Calculated properties

Tl<sub>3</sub>InCl<sub>6</sub> in P-1 / HSEsol / volume of the conventional unit cell (10 atoms): 290.0 Å³
In<sub>3</sub>S in R-3m / LAK / volume of the conventional unit cell (hexagonal axes): 340.3 Å³ / number of atoms in the cell: 12 / volume per atom: 28.36 Å³
half-Heusler ScAuSn / rSCAN / volume of the conventional unit cell (12 atoms): 270.6 Å³
Ti<sub>2</sub>NbVN<sub>4</sub> in Pmmm / PET-OMAD-S (machine-learned potential) / volume of the conventional unit cell: 75.25 Å³ / number of atoms in the cell: 8 / volume per atom: 9.406 Å³
cubic GaMo<sub>4</sub>S<sub>8</sub> / PBEsol / volume of the conventional unit cell: 902.7 Å³ / number of atoms in the cell: 52
Cd3ZnS2Se2 in P3m1 / PBEsol+D3 / volume of the conventional unit cell: 196.5 Å³ / number of formula units Z: 1
Ga<sub>4</sub>Al<sub>3</sub>Ge<sub>14</sub>P<sub>7</sub> in Pmm2 / r2SCAN / volume of the conventional unit cell: 604.8 Å³ / number of atoms in the cell: 28
MnAl<sub>3</sub> in I4/mmm / r2SCAN / volume of the conventional unit cell (8 atoms): 115.0 Å³ / volume per atom: 14.38 Å³
K3Mn2Si2O8 in P2 / PBE / volume of the conventional unit cell: 240.0 Å³ / number of atoms in the cell: 15
β-zinc orthoarsenite / SevenNet-0+D3(BJ) (machine-learned potential) / volume of the conventional unit cell: 662.8 Å³ / number of atoms in the cell: 44
Sc<sub>3</sub>O<sub>3</sub>(AsO<sub>4</sub>) in R3m / HSE06 / volume of the conventional unit cell (hexagonal axes): 449.5 Å³ / number of formula units Z: 3
In<sub>2</sub>TeSe<sub>4</sub> in I4/m / r2SCAN+rVV10 / volume of the conventional unit cell (14 atoms): 398.7 Å³
TiSiN2O in Cm / PBE / volume of the conventional unit cell (Z = 4): 268.1 Å³
BaPdGa<sub>3</sub> in I4mm / r2SCAN / volume of the conventional unit cell (Z = 2): 219.3 Å³
Ta<sub>3</sub>NbIr<sub>5</sub> in Imm2 / MACE-MPA-0 (machine-learned potential) / volume of the conventional unit cell (Z = 2): 284.6 Å³
LaPoF in P6<sub>3</sub>/mmc / r2SCAN / volume of the conventional unit cell: 152.9 Å³ / number of atoms in the cell: 6
W2Ru4IrPt in P1 / PET-MAD-S 1.6 (machine-learned potential) / volume of the conventional unit cell: 341.7 Å³ / number of formula units Z: 3 / volume per atom: 14.24 Å³
LiAsSe in P2/c / r2SCAN / volume of the conventional unit cell: 286.3 Å³ / number of atoms in the cell: 12
PdNiGeSi in Pmn21 / PBEsol / volume of the conventional unit cell: 111.2 Å³ / number of formula units Z: 2
Hf<sub>32</sub>CuC<sub>28</sub>S<sub>8</sub> in P3m1 / PBEsol / volume of the conventional unit cell: 940.5 Å³ / number of formula units Z: 1
Al5P2AsSb2 in Imm2 / r2SCAN+D3(BJ) / volume of the conventional unit cell: 479.6 Å³ / number of atoms in the cell: 20
ZrLiPb<sub>2</sub> in P4/nmm / vdW-DF-cx / volume of the conventional unit cell: 181.0 Å³ / number of atoms in the cell: 8
Sc8Ag3AuHg2Al2 in Cm / r2SCAN / volume of the conventional unit cell: 646.5 Å³ / number of formula units Z: 2
In4NP2As in Cm / PBEsol / volume of the conventional unit cell: 370.1 Å³ / number of atoms in the cell: 16